First-principles data

Calculations on zinc-blende CdS (space group F-43m) with DFT-HSE06 yield a cell volume (Z = 4) of 203.9 Å³.